Compound & Space group & Method & Mass that the first step gives off as O2 [%] \\
\hline
SrAcFePaO6 & Pc, monoclinic & r2SCAN+U & 1.1 \\